Sr2Mg4Sn3Ge in P-4m2; r2SCAN; CIE L*: 73; a* coordinate in CIELAB color space: -2; CIE 1976 b* coordinate: -9; chroma in the CIE L*a*b* colour space: 10
Mg3RhPt2 in #123; r2SCAN; CIE L*: 86; a* coordinate in CIELAB color space: 2; CIE 1976 b* coordinate: 8; chroma in the CIE L*a*b* colour space: 9